Computed values

Q: What does AFQMC on the volume (against r2SCAN) give for ScAl2CON (space group R-3m)?
A: The correction by AFQMC to the volume is 0.5 %.